First-principles data

Formula, Symmetry, Functional, Result
Rh2Fe3, "R-3m, #166", hybrid DFT (HSE06), calculated band gap 0.00 eV
IrNa3O4, "Cmmm, #65", DFT (r2SCAN), isochoric specific heat at 298 K 0.487 J/(g K)
RuCa4N4, "P-1, #2", DFT (r2SCAN), gap slope with pressure -12.3 meV/GPa; calculated gap slope with log volume 1.19 eV; calculated least direct gap slope with log volume 1.28 eV; hydrostatic bulk modulus 97.1 GPa
InTb2Ge2, "P4/mbm, #127", DFT (r2SCAN), "electrons per atom (filled shells, Tb 5d) 2.2; band centre from the Fermi level (filled shells, Tb 5d) -2.61 eV; electrons per atom (filled shells, In 5s) 1.1; band centre from the Fermi level (filled shells, In 5s) -5.77 eV; electrons per atom (filled shells, In 5p) 2.0; band centre from the Fermi level (filled shells, In 5p) -3.35 eV"